compound & symmetry & functional & result \\
\hline
O$_3$Os & Pm-3m & LDA & cell volume 49.59 Å³; number of formula units Z 1 \\
BaCuTeF & P4/nmm & r2SCAN & cell volume 184.1 Å³; number of atoms in the cell 8 \\
AsNb$_3$P$_2$ & Fdd2 & GAM & cell volume (Z = 8) 746.3 Å³ \\
Cu$_{12}$Ge$_3$Si & P4/mmm & r2SCAN & cell volume 195.2 Å³; number of formula units Z 1; volume per atom 12.20 Å³ \\
CuFeLa$_2$O$_6$ & Fm-3m & r2SCAN+U & cell volume 465.6 Å³; number of atoms in the cell 40; volume per atom 11.64 Å³ \\
SnSi3O8 & C2/m & r2SCAN & cell volume 210.7 Å³; number of formula units Z 2; volume per atom 8.779 Å³ \\
MgMnAu2 & P4/mmm & r2SCAN & cell volume (Z = 1) 68.12 Å³ \\
CsF$_{10}$P$_2$Rb$_3$ & Pmm2 & PET-MAD-S 1.6 (machine-learned potential) & cell volume (16 atoms) 308.3 Å³ \\
Mo$_3$N$_4$Ta & P-6m2 & MACE-MPA-0 (machine-learned potential) & cell volume 82.30 Å³; number of atoms in the cell 8 \\
MgLa2N2 & I4/mmm & r2SCAN & cell volume (10 atoms) 195.1 Å³; volume per atom 19.51 Å³ \\
CoPdSi$_4$ & P4/mmm & PBE & cell volume (6 atoms) 86.37 Å³; volume per atom 14.39 Å³ \\
AgCuGa$_2$O$_4$ & P-6m2 & HSE06 & cell volume (Z = 1) 92.06 Å³; volume per atom 11.51 Å³ \\
BaBiCa & P4/nmm & vdW-DF2 & cell volume (Z = 2) 252.6 Å³; volume per atom 42.11 Å³ \\
Ge$_2$La$_2$S & R-3m & PET-OMAD-S (machine-learned potential) & cell volume (hexagonal axes, 15 atoms) 359.5 Å³; volume per atom 23.96 Å³ \\
ClGaMgS$_2$ & P-3m1 & r2SCAN & cell volume (Z = 2) 219.5 Å³ \\
AlCoPtTi & P4mm & PBEsol & cell volume 54.13 Å³; number of formula units Z 1 \\
KBaNb2O6 & Fm-3m & r2SCAN & cell volume (40 atoms) 531.2 Å³; volume per atom 13.28 Å³ \\
CNO$_2$Y$_4$ & I4/mmm & r2SCAN & cell volume (Z = 2) 234.7 Å³ \\
Co$_4$NiZr$_5$ & P4/mmm & PBE & cell volume 163.3 Å³; number of atoms in the cell 10; volume per atom 16.33 Å³ \\
Ir$_6$La$_4$O$_{19}$ & I23 & r2SCAN & cell volume 744.7 Å³; number of atoms in the cell 58 \\
HfIr$_2$Sc$_3$ & Fmm2 & HSEsol & cell volume 472.3 Å³; number of formula units Z 4 \\
Al$_4$Ti$_5$Zn & P4/mmm & LDA & cell volume 151.4 Å³; number of atoms in the cell 10 \\
Ba$_3$NiO$_4$ & R-3c & r2SCAN+rVV10 & cell volume (hexagonal axes) 870.7 Å³; number of formula units Z 6 \\
AgCu$_2$GaS$_4$ & Pmn2$_1$ & PBEsol & cell volume (16 atoms) 300.3 Å³ \\